Computed values

[DFT (r2SCAN)] Ta2S5 (C2/c, no. 15): average S-site bond length (first coordination sphere) = 2.484 Å